When Ag2Al6As3PTe4 (Fmm2) is calculated with DFT-HSE06, the cell volume V is 1681 Å³ and the number of formula units Z is 4.
We ran r2SCAN+rVV10 on Rb3CeSm3S8 (R-3m) and found that its cell volume V (hexagonal axes, 45 atoms) is 1347 Å³ and its volume per atom is 29.93 Å³.
When RbMoTeO6 (P312) is calculated with DFT-r2SCAN, the cell volume V is 151.8 Å³, the number of formula units Z is 1 and the volume per atom is 16.87 Å³.
We ran r2SCAN+rVV10 on La3Ac4Po8 (R-3m) and found that its cell volume V (hexagonal axes) is 1796 Å³ and its number of atoms in the cell is 45.